DFT results

- A15 Mo3Pt in Pm-3n, (111) surface, ending in 3 Mo over Pt and, on the other side, ending in Pt over 3 Mo: r2SCAN meta-GGA γ_avg 2.92 J m⁻², mean tensile surface stress averaged over in-plane directions 0.2 N/m
- SrSc2S4 in Pnma, Mg on Sc's site, site 4c at 0.06 0.25 0.39: HSE06 hybrid DFT (+/-) level relative to the valence band maximum 0.26 eV, (+/-) level's depth below the conduction band minimum 2.07 eV
- PtLaSbO6 in P312, trigonal, (0001)-plane biaxial strain: +0.8%: r2SCAN meta-GGA lowest zone-centre optic mode frequency (negative when imaginary) 119.2 cm^-1, direction-averaged optical dielectric constant 4.564, directionally averaged long-wavelength refractive index 2.136, signed birefringence (n_ε − n_ω) -0.232
- ZnNi6Ti5 in Immm, orthorhombic: r2SCAN meta-GGA plasma frequency ω_p 3.16 eV, rms electron group velocity at E_F 2.36 ×10⁵ m/s, ρ_0 × λ 12.9 ×10⁻¹⁶ Ω m², ω_p,min 2.72 eV, max. plasma freq. 3.49 eV, ρ_0λ along the best axis 11.1 ×10⁻¹⁶ Ω m²
- MoAlSr2O6 in I4/mmm, tetragonal: HSE06 hybrid DFT computed E_gap 1.31 eV
- PtW3Ta4 in Pmmm, orthorhombic: r2SCAN meta-GGA interband part of Im ε(ω) at a photon energy of 3 eV 15, interband part of Im ε(ω) at a photon energy of 5 eV 17
- P3221 SiO2(01-11) on P63mc BeO(11-20): r2SCAN+rVV10 d_min (film–substrate) 1.48 angstrom
- Pnma NiGe(101) on F-43m TaRuSb(110): r2SCAN+rVV10 d_min (film–substrate) 2.45 angstrom, potential step due to the interface dipole 0.61 eV
- NiSi64 in R-3m, rhombohedral: r2SCAN shifted to the HSE06 gap long-wavelength index of refraction 3.42, ε_inf 11.7, refractive index at 589 nm 3.92, double refraction at long wavelengths 0.036, Δn(589 nm) 0.066, direct absorption onset at α = 1 μm⁻¹ 1.78 eV
- Heusler Co2FeGe in Fm-3m, cubic, [111] axis strained uniaxially by +0.8%: MACE-MPA-0 (machine-learned potential) (remark: without LO-TO splitting) highest phonon wavenumber at q = 0 (without LO–TO splitting) 220 cm^-1
- InAuSe2 in I-42m, tetragonal: r2SCAN+rVV10 and r2SCAN 11 component of the elastic stiffness tensor in Voigt notation 41.3 GPa, 12 component of the elastic stiffness tensor in Voigt notation 38.2 GPa, 13 component of the elastic stiffness tensor in Voigt notation 11.8 GPa, 33 component of the elastic stiffness tensor in Voigt notation 39.5 GPa, 44 component of the elastic stiffness tensor in Voigt notation 3.2 GPa, 66 component of the elastic stiffness tensor in Voigt notation 41.8 GPa
- Ta6YC3S6 in C2/m, monoclinic: r2SCAN meta-GGA shear modulus 73.9 GPa, E 184 GPa, Poisson's ratio σ 0.25, crystal density 8.69 g cm⁻³, bulk modulus 120 GPa, universal anisotropy 0.27